First-principles data

With r2SCAN+rVV10, we obtain for SbNS2Cl6 [Immm] an electron effective mass mn* (density of states) of 0.62 m₀, a Nc at 300 K of 1.2e+19 per cm³, an energy separation between the two lowest conduction bands of 0.35 eV, a mh* of 1.6 m₀, a hole DOS effective mass of 2.2 m₀ and an effective density of states in the valence band at 300 K of 8.4e+19 per cm³.

With r2SCAN with HSE06 band edges, we obtain for phosphorus on the silicon site in ordered BeSn₀.₅Si₀.₅As₂ [I-4, No. 82] (remark: further charges may be stable) a no. of unpaired e⁻ (charge +1) of 0.00 and a no. of unpaired e⁻ (charge 0) of 1.

Calculations on Tb5Tl3 [I4/mcm] with r²SCAN yield an electron count per formula unit in the interstitial region of 0.11.

Calculations on the (101) surface of Ruddlesden–Popper Sr3Ti2O7 [I4/mmm] (ending in half a plane of Sr over O, Sr and O, from the bulk band edges) with r²SCAN yield a surface ionization potential (IP) of 4.3 eV.

Calculations on BaCuF5 [Immm] (at 300 K) with r²SCAN yield a phonon frequency below which 50% of the heat is carried for a grain size of 100 nm of 66 cm⁻¹ and a phonon frequency below which 90% of the heat is carried for a grain size of 100 nm of 259 cm⁻¹.

With GGA-PBEsol, we obtain for RuTaHf₂ [P4/mmm, No. 123] a lowest q = 0 optical phonon frequency ν_opt (minus sign if imaginary) of 100.2 cm⁻¹.

With r2SCAN+rVV10, we obtain for Pu₂MgCs₂S₆ [C2/m, No. 12] a volume per atom of 30 Å³/atom.

Calculations on W6Ni6C [Fd-3m] with r²SCAN yield a relative increase in electrical resistivity with temperature at 300 K of 0.38 % per K, a resistivity ρ at T = 77 K of 11 uOhm cm, an electrical resistivity ρ at 300 K of a 8 nm wire oriented along the most favourable of the three axes of 100 uOhm cm, a current-weighted electron mean free path at 300 K of 2.7 nm, a Drude lifetime τD at T = 300 K of 11 fs and a κe (Wiedemann–Franz, 300 K) of 8.8 W/(m·K).

With r²SCAN, we obtain for Zn₅PtCa₆ [Cmmm, No. 65] a calcium 3d density of states at the Fermi energy per eV per calcium atom of 0.60, a platinum 5d density of states at the Fermi energy per eV per platinum atom of 0.16 and a zinc 3d density of states at the Fermi energy per eV per zinc atom of 0.005.

Calculations on AlZnPt₂Ba [I-4m2, No. 119] with r²SCAN yield a 450 nm reflectance of 46 %, a 550 nm reflectance of 55 %, a 633 nm reflectance of 64 % and a 650 nm reflectance of 65 %.

Calculations on ilmenite NaSbO3 [R-3] with r²SCAN yield a bulk elastic modulus of 85 GPa.

Calculations on holes in VMgLiO₄ [Cmcm, No. 63] with HSE06 with spin–orbit coupling yield a thermoelectric power (TEP) at 300 K with doping of 1e+18 per cubic centimetre of 599 μV/K, a thermoelectric power (TEP) at 300 K with doping of 1e+19 per cubic centimetre of 402 μV/K, a thermoelectric power (TEP) at 300 K with doping of 1e+20 per cubic centimetre of 217 μV/K and a thermoelectric power (TEP) at 300 K with doping of 1e+21 per cubic centimetre of 96 μV/K.

With r2SCAN+rVV10, we obtain for indium(101) on neodymium orthoborate (011), lattice match 3 a shortest nearest-neighbour distance across the interface of 2.40 Å and an interfacial dipole shift of 1.86 eV.

With r²SCAN, we obtain for In₃La₁₀As₃ [P-62m, No. 189] an EFG Vzz (In) of 3.99 ×10²¹ V/m², an EFG asymmetry parameter η at the In site of 0.04, a modulus of the indium nuclear quadrupole coupling e²Qq/h of 74.4 MHz, a highest pure quadrupole resonance frequency of indium of 12.4 MHz, an EFG Vzz (As) of 5.56 ×10²¹ V/m² and an EFG asymmetry parameter η at the As site of 0.79.

Calculations on TiAl3-type Pt₃Ta with MACE-MPA-0 (machine-learned potential) yield a lowest q = 0 optical phonon frequency ν_opt (minus sign if imaginary) of 88.94 cm⁻¹.

Calculations on TaZr₂Se₆ [C2/m, No. 12] with r2SCAN+rVV10 yield a Re εr at 633 nm wavelength of 3.1 and an imaginary part of the dielectric constant at a wavelength of 633 nm of 16.

With r²SCAN, we obtain for Au₄Mg₃ [R-3, No. 148] a 450 nm reflectance of 81 %, a 550 nm reflectance of 83 %, a 633 nm reflectance of 82 % and a 650 nm reflectance of 81 %.

Calculations on NH₄C₂HO₄ [P2₁/c, No. 14] with r2SCAN+rVV10 yield a computed bandgap of 3.5 eV.

With r²SCAN, we obtain for TaK₂Te₃O₁₂ [R-3m, No. 166] a volume per atom of 15 Å³/atom.

With r²SCAN, we obtain for Zn₃Ni [P6₃/mmc, No. 194] a rigidity modulus of 49.8 GPa, a Young's modulus E of 133 GPa, a Poisson ratio of 0.33, a density of 8.42 g/cm³, a bulk modulus under hydrostatic loading of 134 GPa and a universal anisotropy index (5G_V/GR + KV/KR − 6) of 0.28.

With r²SCAN, we obtain for AuGaHfO3 [P-1] an E_form of -2.4 eV atom⁻¹.

With r2SCAN+rVV10, we obtain for Zn₂CdCs₂S₄ [C2/m, No. 12] an effective electron mass in the b direction of 0.25 m₀, an effective mass mn* for electrons 9° away from [10−1] of 0.28 m₀ and an effective mass mn* for electrons 30° away from [101] of 0.32 m₀.

Calculations on ordered AgAlSe₀.₅S₁.₅ [C2, No. 5] with r²SCAN (remark: signs depend on the cell's orientation) yield a Pockels tensor component r63 of 1.02 pm/V and a Pockels tensor component r22 of 0.16 pm/V.

With r²SCAN, we obtain for Ir₂RhHf₃ [P4/mmm, No. 123] (remark: metallic, and in good metals electrons carry most of the heat) a bulk modulus divided by modulus of rigidity of 3.99, a P-wave velocity VP of 4.14 km/s, a sound velocity vT (shear mode) of 1.79 km/s, an average acoustic velocity of 2.03 km/s, a Debye characteristic temperature of 233 K and a minimum lattice thermal conductivity κ_min of 0.64 W/(m·K).